YPt9In2 in P4/mmm by DFT-r2SCAN => mean interband ε″ (800–2500 nm) 41